DFT results

* Pd2Ni2TiZrHfAs4 (Pm): r²SCAN ⟨q_Bader⟩(Hf) 1.77 e, ⟨q_Bader⟩(Zr) 1.65 e, ⟨q_Bader⟩(Ti) 1.45 e, ⟨q_Bader⟩(Ni) -0.20 e, ⟨q_Bader⟩(Pd) -0.47 e, ⟨q_Bader⟩(As) -0.88 e